First-principles data

Sr3MoTe5 [P-1] was studied in r2SCAN meta-GGA, where its enthalpy of formation equals -1.4 eV/atom.